- CaMg2Ni2 [No. 139]: r2SCAN CIELAB lightness 84, color coordinate a* 1, yellowness (b*) -1, CIELAB chroma C* 1
- ThCu2Sn2 [No. 129]: r2SCAN CIELAB lightness 79, color coordinate a* -1, yellowness (b*) 2, CIELAB chroma C* 2
- Ti2AuAl2 [P4/mbm]: r2SCAN CIELAB lightness 77, color coordinate a* 2, yellowness (b*) 0.00, CIELAB chroma C* 2
- La2Rh3Pt [No. 166]: r2SCAN CIELAB lightness 81, color coordinate a* 4, yellowness (b*) 7, CIELAB chroma C* 7